Calculated properties

Task: estimate the SevenNet-0 (machine-learned potential) result for tetragonal CoPd4Al5 (P4/mmm).
Answer: volume of the conventional unit cell (10 atoms) 140.1 Å³

Task: estimate the vdW-DF3-opt1 result for monoclinic Zr2CoPtSi2 (C2/m).
Answer: cell volume (Z = 2) 184.9 Å³